Calculated properties

[rev-vdW-DF2] Ti4CN2 [I-4m2]: average DOS within approximately ±0.2 eV of the Fermi level = 0.693 states/eV per atom